Computed values

tetragonal Ca2VO4 (I4/mmm) | PBEsol+DMFT | electronic heat capacity coefficient γ 29.050 mJ/(mol K²)
Ba2Zn4Sn3Ge (P-4m2) | r²SCAN | energy above hull 18 meV/atom | cohesive energy 2.81 eV/atom | states at Fermi level 0.28 per eV per atom | unenhanced Sommerfeld coefficient 6.5 mJ/(mol K²) | density 6.50 g/cm³ | formation energy with spin-orbit coupling -0.444 eV/atom
Ca2RhIr3As4 (P-4m2) | r²SCAN | energy above hull 56 meV/atom | cohesive energy 4.96 eV/atom | states at Fermi level 0.42 per eV per atom | unenhanced Sommerfeld coefficient 10.0 mJ/(mol K²) | density 9.76 g/cm³ | formation energy with spin-orbit coupling -0.707 eV/atom
orthorhombic Y2GaAlGe (Pmmn) | r²SCAN | energy above hull 95 meV/atom | cohesive energy 4.41 eV/atom | states at Fermi level 0.34 per eV per atom | unenhanced Sommerfeld coefficient 4.05 mJ/(mol K²) | density 4.96 g/cm³
CaRhSn (P4/nmm) | r2SCAN+rVV10 | energy above hull 21 meV/atom | cohesive energy 4.57 eV/atom | states at Fermi level 0.55 per eV per atom | unenhanced Sommerfeld coefficient 3.90 mJ/(mol K²) | density 6.33 g/cm³ | formation energy with spin-orbit coupling -0.732 eV/atom
ScTe (P63/mmc) | r²SCAN | energy above hull 19 meV/atom | cohesive energy 4.47 eV/atom | states at Fermi level 0.59 per eV per atom | unenhanced Sommerfeld coefficient 2.76 mJ/(mol K²) | density 5.64 g/cm³ | formation energy with spin-orbit coupling -1.313 eV/atom; vs observed: ScTe (hexagonal, P63/mmc): density = 5.65 g/cm³ (298 K)
CrFe2Ru (I-4m2) | PBEsol+DMFT | electronic heat capacity coefficient γ 26.804 mJ/(mol K²)
K2USe3 (C2/m) | r2SCAN+rVV10 | energy above hull 0.0 meV/atom | cohesive energy 4.27 eV/atom | states at Fermi level 0.16 per eV per atom | unenhanced Sommerfeld coefficient 2.28 mJ/(mol K²) | density 5.01 g/cm³ | formation energy with spin-orbit coupling -1.610 eV/atom
tetragonal HfRuRhIn (P4/nmm) | PBEsol+DMFT | electronic heat capacity coefficient γ 1.764 mJ/(mol K²)
Y2IrGe2 (P4/mbm) | r²SCAN | energy above hull 49 meV/atom | cohesive energy 5.59 eV/atom | states at Fermi level 0.46 per eV per atom | unenhanced Sommerfeld coefficient 5.40 mJ/(mol K²) | density 8.67 g/cm³ | formation energy with spin-orbit coupling -0.964 eV/atom
tetragonal Sc3MgGa12 (P4/mmm) | r²SCAN | energy above hull 34 meV/atom | cohesive energy 3.37 eV/atom | states at Fermi level 0.43 per eV per atom | unenhanced Sommerfeld coefficient 16.0 mJ/(mol K²) | density 6.05 g/cm³
CoW (Pm-3m), on the lattice of CoFe | PBEsol+DMFT | electronic heat capacity coefficient γ 8.750 mJ/(mol K²)
tetragonal IrRh2Co4Ni (I4/mmm) | PBEsol+DMFT | electronic heat capacity coefficient γ 105.84 mJ/(mol K²)
orthorhombic Pd4Zn (Fdd2) | r²SCAN | energy above hull 67 meV/atom | cohesive energy 3.80 eV/atom | states at Fermi level 1.03 per eV per atom | unenhanced Sommerfeld coefficient 12.15 mJ/(mol K²) | density 11.02 g/cm³
hexagonal TiPtIn (P-62m) | r²SCAN | energy above hull 57 meV/atom | cohesive energy 4.94 eV/atom | states at Fermi level 0.21 per eV per atom | unenhanced Sommerfeld coefficient 1.44 mJ/(mol K²) | density 11.26 g/cm³ | formation energy with spin-orbit coupling -0.680 eV/atom
monoclinic PbCr5Se8 (C2/m) | r²SCAN | energy above hull 9 meV/atom | cohesive energy 3.69 eV/atom | states at Fermi level 0.19 per eV per atom | unenhanced Sommerfeld coefficient 6.3 mJ/(mol K²) | density 5.96 g/cm³ | formation energy with spin-orbit coupling -0.790 eV/atom
orthorhombic Y2TiN2 (Cmm2) | PET-OMat, harmonic, on a structure that the potential relaxed and DFT didn't | ratio of the lowest phonon gap's upper edge to its lower (1 if there is no gap) by a learned potential 1.01 | zero-point energy by a learned potential 52.4 meV per atom | vibrational entropy at 298 K by a learned potential 114.5 J/(mol K)
orthorhombic CuGaTeS (I212121) | r²SCAN | isochoric heat capacity (50 K) 33.2 J/(mol K) | isochoric heat capacity (100 K) 63.6 J/(mol K) | isochoric heat capacity (200 K) 86.8 J/(mol K) | isochoric heat capacity (298 K) 93.6 J/(mol K) | isochoric heat capacity (600 K) 98.0 J/(mol K) | isochoric heat capacity (1000 K) 99.2 J/(mol K)
YNi4Ga2Al (R-3m) | r²SCAN | energy above hull 88 meV/atom | cohesive energy 4.51 eV/atom | states at Fermi level 0.37 per eV per atom | unenhanced Sommerfeld coefficient 7.04 mJ/(mol K²) | density 7.16 g/cm³
orthorhombic Mg5Pd6Si (Cmmm) | r²SCAN | energy above hull 10 meV/atom | cohesive energy 3.85 eV/atom | states at Fermi level 0.37 per eV per atom | unenhanced Sommerfeld coefficient 10.6 mJ/(mol K²) | density 7.13 g/cm³
rhombohedral Sr3NiPtO6 (R-3c) | r2SCAN+U | vibrational entropy (50 K) 16 J/(mol K) | vibrational entropy (100 K) 69 J/(mol K) | vibrational entropy (200 K) 176 J/(mol K) | vibrational entropy (298 K) 260 J/(mol K) | vibrational entropy (600 K) 432 J/(mol K) | vibrational entropy (1000 K) 568 J/(mol K)
tetragonal La2Co3NiP4 (P-4m2) | r²SCAN | energy above hull 44 meV/atom | cohesive energy 5.01 eV/atom | states at Fermi level 0.40 per eV per atom | unenhanced Sommerfeld coefficient 9.4 mJ/(mol K²) | density 6.97 g/cm³
orthorhombic Sr2Pd3P3 (Immm) | r²SCAN | energy above hull 0.0 meV/atom | cohesive energy 4.26 eV/atom | states at Fermi level 0.26 per eV per atom | unenhanced Sommerfeld coefficient 4.88 mJ/(mol K²) | density 6.37 g/cm³
monoclinic Sr2PtSbO6 (C2/m) | r²SCAN | isochoric heat capacity (50 K) 40 J/(mol K) | isochoric heat capacity (100 K) 95 J/(mol K) | isochoric heat capacity (200 K) 163 J/(mol K) | isochoric heat capacity (298 K) 198 J/(mol K) | isochoric heat capacity (600 K) 233 J/(mol K) | isochoric heat capacity (1000 K) 243 J/(mol K)